Crystal & Space group & Case & Functional & Result \\
\hline
monoclinic Br1 H1 K2 O1 & P2_1/m & H self-interstitial (H_i) & r2SCAN with HSE06 band edges & E(0/+1) - E_VBM 3.42 eV; donor ionization energy (0/+1) 1.75 eV \\
perovskite potassium copper fluoride & I4/mcm & - & r2SCAN & total magnetic moment per atom 0.00 μB per atom \\